Simulation summary

BiCrSbO<sub>6</sub> in P4<sub>2</sub>nm by r²SCAN+U → per-atom electron population of the occupied Bi(6s) states 1.5, normalized first moment of the occupied Bi 6s projected density of states about the VBM -8.70 eV, per-atom electron population of the occupied Bi(6p) states 1.2, normalized first moment of the occupied Bi 6p projected density of states about the VBM -5.22 eV, per-atom electron population of the occupied Cr(3d) states 4.0, normalized first moment of the occupied Cr 3d projected density of states about the VBM -2.81 eV